Computed values

PBEsol+DMFT run on Fe2Co7 (P-31m, #162) finished: largest long-lived d-shell local moment in the paramagnetic state = 1.451 μB, highest instantaneous on-site magnetic moment of the d electrons = 2.237 μB, effective mass enhancement = 2.285
PBEsol+DMFT run on Nb2Mn2FeAl (Cmcm, #63) finished: largest long-lived d-shell local moment in the paramagnetic state = 1.406 μB, highest instantaneous on-site magnetic moment of the d electrons = 2.425 μB, effective mass enhancement = 2.640
PBEsol+DMFT run on MnCoS2 (P-4m2, #115) finished: largest long-lived d-shell local moment in the paramagnetic state = 0.786 μB, highest instantaneous on-site magnetic moment of the d electrons = 2.167 μB, effective mass enhancement = 1.734
PBEsol+DMFT run on Cu2Al3 (P-3m1, #164), niobium-for-aluminum substitution (11-fold site), 1 in every 18 substituted finished: largest long-lived d-shell local moment in the paramagnetic state = 0.351 μB, highest instantaneous on-site magnetic moment of the d electrons = 1.847 μB
PBEsol+DMFT run on CaNi4O8 (R-3m, #166), selenium-for-oxygen substitution (site 1 of 2), 1 in every 16 substituted finished: largest long-lived d-shell local moment in the paramagnetic state = 1.797 μB, highest instantaneous on-site magnetic moment of the d electrons = 1.855 μB
PBEsol+DMFT run on MnRuNi2Al4 (P4/mmm, #123) finished: largest long-lived d-shell local moment in the paramagnetic state = 2.337 μB, highest instantaneous on-site magnetic moment of the d electrons = 2.761 μB
PBEsol+DMFT run on Mn2AlAu (P4/mmm, #123) finished: largest long-lived d-shell local moment in the paramagnetic state = 3.115 μB, highest instantaneous on-site magnetic moment of the d electrons = 3.360 μB
PBEsol+DMFT run on FeAu2Rh (I-4m2, #119), P = 4 GPa finished: largest long-lived d-shell local moment in the paramagnetic state = 2.833 μB, highest instantaneous on-site magnetic moment of the d electrons = 2.967 μB
PBEsol+DMFT run on Mn3Co4Pt (P-4m2), Ir substituting for Co (site 2 of 3), 1 in 16 finished: largest long-lived d-shell local moment in the paramagnetic state = 2.995 μB, highest instantaneous on-site magnetic moment of the d electrons = 3.312 μB
PBEsol+DMFT run on Hf5Ni3 (P4/mmm, #123) finished: largest long-lived d-shell local moment in the paramagnetic state = 0.128 μB, highest instantaneous on-site magnetic moment of the d electrons = 1.049 μB, effective mass enhancement = 1.130
PBEsol+DMFT run on V4HfSiN2 (P-6m2) finished: largest long-lived d-shell local moment in the paramagnetic state = 0.223 μB, highest instantaneous on-site magnetic moment of the d electrons = 1.833 μB, effective mass enhancement = 1.242
PBEsol+DMFT run on VSi (P213, #198) finished: largest long-lived d-shell local moment in the paramagnetic state = 0.145 μB, highest instantaneous on-site magnetic moment of the d electrons = 1.869 μB, effective mass enhancement = 1.245
PBEsol+DMFT run on Co2FeAl (Fm-3m), +0.8% biaxial strain in the (110) plane finished: largest long-lived d-shell local moment in the paramagnetic state = 2.543 μB, highest instantaneous on-site magnetic moment of the d electrons = 2.761 μB
PBEsol+DMFT run on (110) CoNiCuAl surface (F-43m, #216), 6.0 Å thick finished: largest long-lived d-shell local moment in the paramagnetic state = 0.750 μB, highest instantaneous on-site magnetic moment of the d electrons = 1.499 μB, effective mass enhancement = 2.082
PBEsol+DMFT run on Ti3PtS3Se5 (P3m1, #156) finished: largest long-lived d-shell local moment in the paramagnetic state = 0.070 μB, highest instantaneous on-site magnetic moment of the d electrons = 1.471 μB, effective mass enhancement = 1.105
PBEsol+DMFT run on H6Cu3ZnO6Cl2 (P-3m1, #164) finished: largest long-lived d-shell local moment in the paramagnetic state = 0.879 μB, highest instantaneous on-site magnetic moment of the d electrons = 0.947 μB
PBEsol+DMFT run on FeCo6P4 (P-6m2, #187), neutral cobalt-site vacancy (4-fold site), 33-site supercell (remark: not the ground state) finished: largest long-lived d-shell local moment in the paramagnetic state = 2.359 μB, highest instantaneous on-site magnetic moment of the d electrons = 2.592 μB
PBEsol+DMFT run on Mg4MnCd3S4Te4 (Cm) finished: largest long-lived d-shell local moment in the paramagnetic state = 4.824 μB, highest instantaneous on-site magnetic moment of the d electrons = 4.842 μB
PBEsol+DMFT run on Mo3Ir (Pm-3n, #223) finished: largest long-lived d-shell local moment in the paramagnetic state = 0.141 μB, highest instantaneous on-site magnetic moment of the d electrons = 1.768 μB, effective mass enhancement = 1.109
PBEsol+DMFT run on Zn3Ir3Co2 (Pmmn), 2 + 2 superlattice finished: largest long-lived d-shell local moment in the paramagnetic state = 0.504 μB, highest instantaneous on-site magnetic moment of the d electrons = 1.507 μB, effective mass enhancement = 1.460
PBEsol+DMFT run on HfZrTiVS8 (P2/m, #10) finished: largest long-lived d-shell local moment in the paramagnetic state = 0.970 μB, highest instantaneous on-site magnetic moment of the d electrons = 1.906 μB, effective mass enhancement = 1.813
PBEsol+DMFT run on CoAg6Al (P4/mmm, #123) finished: largest long-lived d-shell local moment in the paramagnetic state = 1.771 μB, highest instantaneous on-site magnetic moment of the d electrons = 1.902 μB
PBEsol+DMFT run on CoNi4Ru3 (Cmm2) finished: largest long-lived d-shell local moment in the paramagnetic state = 0.617 μB, highest instantaneous on-site magnetic moment of the d electrons = 1.604 μB, effective mass enhancement = 1.635
PBEsol+DMFT run on Mn3Rh2Pt (P-3m1, #164) finished: largest long-lived d-shell local moment in the paramagnetic state = 3.858 μB, highest instantaneous on-site magnetic moment of the d electrons = 3.974 μB
PBEsol+DMFT run on La2MnZnAs2S2 (P-4m2, #115) finished: largest long-lived d-shell local moment in the paramagnetic state = 4.572 μB, highest instantaneous on-site magnetic moment of the d electrons = 4.623 μB
PBEsol+DMFT run on Ba2VS2Se2 (I4/mmm, #139), cell parameters taken from Ba2TaS2Se2 finished: largest long-lived d-shell local moment in the paramagnetic state = 0.986 μB, highest instantaneous on-site magnetic moment of the d electrons = 1.968 μB, effective mass enhancement = 1.747
PBEsol+DMFT run on Ta4Rh (I4/m, #87) finished: largest long-lived d-shell local moment in the paramagnetic state = 0.026 μB, highest instantaneous on-site magnetic moment of the d electrons = 1.272 μB, effective mass enhancement = 1.018
PBEsol+DMFT run on ScTi5N6 (C2/m, #12), P = 4 GPa finished: largest long-lived d-shell local moment in the paramagnetic state = 0.099 μB, highest instantaneous on-site magnetic moment of the d electrons = 1.424 μB, effective mass enhancement = 1.171
PBEsol+DMFT run on Sc2FeGa4Sn2 (I4/mmm, #139) finished: largest long-lived d-shell local moment in the paramagnetic state = 0.167 μB, highest instantaneous on-site magnetic moment of the d electrons = 1.713 μB, effective mass enhancement = 1.155
PBEsol+DMFT run on Fe3Pd4Si (I4/mmm) (remark: not the ground state) finished: largest long-lived d-shell local moment in the paramagnetic state = 2.798 μB, highest instantaneous on-site magnetic moment of the d electrons = 2.928 μB
PBEsol+DMFT run on FeSi2 (P4/mmm) finished: largest long-lived d-shell local moment in the paramagnetic state = 0.179 μB, highest instantaneous on-site magnetic moment of the d electrons = 1.572 μB
PBEsol+DMFT run on Ti6IrS2 (P-62m, #189) finished: largest long-lived d-shell local moment in the paramagnetic state = 0.142 μB, highest instantaneous on-site magnetic moment of the d electrons = 1.624 μB, effective mass enhancement = 1.194